Calculated properties

| Crystal | Space group | System | Method | Remark | Result |
|---|---|---|---|---|---|
| CuF₅Mg | #71 | - | DFT (r2SCAN) | - | calculated band gap 1.98 eV |
| ordered AgTe₀.₅S₁.₅ | #15 | - | DFT (r2SCAN) | - | mean Bader charge (Ag) 0.51 e; mean Bader charge (Te) 1.13 e; mean Bader charge (S) -0.71 e |
| ordered Ta₀.₅Nb₀.₅SiC₂ | #156 | under biaxial strain of -4.5% in the (10-10) plane | PET-OMat-S (machine-learned potential) | without LO-TO splitting | highest zone-center phonon 796 cm⁻¹ |
| monolayer LaOI stacked on monolayer HgI₂ | - | - | r2SCAN+rVV10 | - | binding energy 8.18 meV/Å²; spacing 3.78 Å; interface dipole -0.0399 eV |
| BaIrSiO6 | P312 | -2% uniaxial strain along [11-20] | r2SCAN+rVV10 | - | density of states within about 0.2 eV of the Fermi level 0.202 states/eV per atom; spin polarisation near the Fermi level 64.98 %; largest spin moment on one atom 1.252 μB; energy relative to the unstrained cell 2.662 meV/atom; uniaxial stress, positive in tension -3.065 GPa |
| Ac₂FeMnO₆ | #65 | - | r2SCAN+U | - | electron effective mass 1.20 electron masses |
| CoPt2 | I4/mmm | - | DFT (r2SCAN) | doubtful: it includes the strain energy of another functional's geometry | formation energy -0.15 eV per atom |
| TiRuRhAl | F-43m | electrons | HSE06 with spin–orbit coupling | - | Seebeck coefficient at 600 K (doping 1e+18 per cm³) -146 μV/K; Seebeck coefficient at 600 K (doping 1e+19 per cm³) -464 μV/K; Seebeck coefficient at 600 K (doping 1e+20 per cm³) -297 μV/K; Seebeck coefficient at 600 K (doping 1e+21 per cm³) -112 μV/K |